Computed values

AsP5 in Cm, monoclinic / r2SCAN+D3(BJ) / average distance from P to its 3 nearest neighbors 2.255 Å